When Rb2Gd2Ti3O10 [I4/mmm] is calculated with PBE+U (remark: other calculations of this phase find no net moment), the total spin moment is 14.01 μB/formula unit. We ran HSE06 on Na1 O6 Ru1 Sn1 Sr1 [P2_1] and found that its net moment per formula unit is 0.00 μB. We ran r²SCAN+U+rVV10 on Br6 Hg1 Mn1 Rb2 [C2/m] and found that its total magnetic moment per formula unit is 0.00 μB. When Ga1 Ni8 V1 [P4/m] is calculated with r²SCAN+rVV10, the total spin moment is 0.00 μB per formula unit.